Computed values

hexagonal Mn3Ge (P63/mmc) by DFT-r2SCAN -> vibrational contribution to the free energy at 50 K 32 meV atom⁻¹, vibrational contribution to the free energy at 100 K 29 meV atom⁻¹, vibrational contribution to the free energy at 200 K 13 meV atom⁻¹, vibrational contribution to the free energy at 298 K -15 meV atom⁻¹, vibrational contribution to the free energy at 600 K -142 meV atom⁻¹, vibrational contribution to the free energy at 1000 K -370 meV atom⁻¹